Calculated properties

HSE06 predicts that TiBe8Si7As4P12 (P1, #1) has a unit cell volume (Z = 1) of 554.9 Å³.
r²SCAN+rVV10 gives half-Heusler MgAuSn a unit cell volume of 263.6 Å³, a number of atoms in the cell of 12 and a volume per atom of 21.97 Å³.
r2SCAN gives AlB5N6 (C2, #5) a unit cell volume (24 atoms) of 157.8 Å³.
r2SCAN predicts that Fe2MnGe (P4/mmm, #123) has a unit cell volume of 49.12 Å³ and a number of atoms in the cell of 4.